First-principles data

RuTaTe4 in Pmn2_1 was studied in r2SCAN meta-GGA, where its cell volume V equals 654.7 Å³, its number of atoms in the cell equals 24 and its volume per atom equals 27.28 Å³.
diantimony pentoxide in Cc was studied in DFT (PBEsol), where its cell volume V equals 468.2 Å³, its number of atoms in the cell equals 28 and its volume per atom equals 16.72 Å³.
CuNi5B6 in Cm was studied in r²SCAN+rVV10, where its cell volume V (Z = 2) equals 209.9 Å³ and its volume per atom equals 8.747 Å³.
magnesium hexafluorostannate in Fm-3m was studied in r2SCAN meta-GGA, where its cell volume V (Z = 4) equals 487.3 Å³ and its volume per atom equals 15.23 Å³.
Within r2SCAN meta-GGA, tetracalcium trialuminate in I-43m is found to have a cell volume V (46 atoms) of 680.2 Å³.
Within r²SCAN+rVV10, WNiCu2S6 in P2_1 is found to have a cell volume V (Z = 8) of 1538 Å³.
Within WC, LiInSe2 in Pna21 is found to have a cell volume V (Z = 4) of 421.3 Å³.
AuAg2Pd5 in Cmmm was studied in r2SCAN meta-GGA, where its cell volume V equals 252.1 Å³ and its number of formula units Z equals 2.
BaMgCoGa2 in P4/mmm was studied in SOGGA, where its cell volume V (5 atoms) equals 104.3 Å³.
Within DFT-LDA, ScF3 in Pm-3m is found to have a cell volume V (Z = 1) of 62.31 Å³ and a volume per atom of 15.58 Å³.
Mn3IrF12 in Im-3m was studied in PBE+U, where its cell volume V (32 atoms) equals 512.0 Å³.
Within vdW-DF-cx, cesium magnesium iodide in P6_3/mmc is found to have a cell volume V of 400.6 Å³, a number of formula units Z of 2 and a volume per atom of 40.06 Å³.